DFT results

Formula, Symmetry, Case, Theory, Average of the two in-plane principal stresses (tension taken as positive) [GPa]
ordered In0.25Ga0.75P0.75As0.25, R3m, biaxially strained by -1.5% in the (0001) plane, MS0, -2.638